Computed values

LaGa2/6H-SiC(0001)
functional: r²SCAN with HSE06 band edges
remark: this method failed its lab check
n-type barrier height: 1.14 eV
p-type barrier height: 1.77 eV

Mg3FePt12 intermetallic (P4/mmm, #123)
functional: r2SCAN meta-GGA
D(E_F) with spin-orbit interaction: 0.82 per eV per atom
cohesive energy E_c including the spin-orbit interaction: 4.99 eV per atom

Zn2GeS4 (I-4, #82)
functional: DD-RSH-CAM with spin-orbit coupling
theoretical lowest direct band-to-band transition energy minus band gap in DD-RSH-CAM: 0.00 eV

Al5P3S3 (Pmm2, #25)
functional: HSE06 hybrid DFT
theoretical minimum direct energy gap: 2.52 eV
theoretical E_gap with SO coupling: 2.51 eV